{"formula": "Fr4PdSi2O7", "sg": "P-1", "xc": "r2SCAN meta-GGA", "volume per atom [A^3/atom]": 22}
{"formula": "Heusler Pd2TiSn", "sg": "Fm-3m", "xc": "LAK", "volume per atom [A^3/atom]": 17}
{"formula": "Mg6SnSiNF", "sg": "F-43m", "xc": "vdW-DF3-opt1", "volume per atom [A^3/atom]": 16}
{"formula": "CaCu3Cr2Sb2O12", "sg": "Pn-3", "xc": "r2SCAN+U", "volume per atom [A^3/atom]": 10}
{"formula": "YPd6O8", "sg": "Fm-3m", "xc": "r2SCAN meta-GGA", "volume per atom [A^3/atom]": 15}
{"formula": "YRu2Al2B", "sg": "P4/mmm", "xc": "r2SCAN meta-GGA", "volume per atom [A^3/atom]": 16}
{"formula": "La8As3Te4S", "sg": "R-3m", "xc": "r2SCAN+rVV10", "volume per atom [A^3/atom]": 31}
{"formula": "Sc2Mg3Zn2", "sg": "Cmmm", "xc": "r2SCAN meta-GGA", "volume per atom [A^3/atom]": 21}
{"formula": "CdBe2ZnS4", "sg": "P3m1", "xc": "SevenNet-l3i5 (machine-learned potential)", "volume per atom [A^3/atom]": 18}
{"formula": "AlB3N4", "sg": "P-4m2", "case": "+2.4% biaxial strain in the (001) plane", "xc": "DFT-LDA", "volume per atom [A^3/atom]": 7}
{"formula": "Hf2Ru5SiB2", "sg": "P4/mbm", "xc": "r2SCAN meta-GGA", "volume per atom [A^3/atom]": 13}
{"formula": "Y2Te5O13", "sg": "P-1", "xc": "HSE06 hybrid DFT", "volume per atom [A^3/atom]": 16}